First-principles data

- CuAgB2S4 (I-4, no. 82): LDA unit-cell volume 229.8 Å³, number of formula units Z 2, volume per atom 14.37 Å³
- bismuth scandium fluoride BiScF6 (Imma, no. 74): GGA-PBE unit-cell volume 789.8 Å³, number of formula units Z 4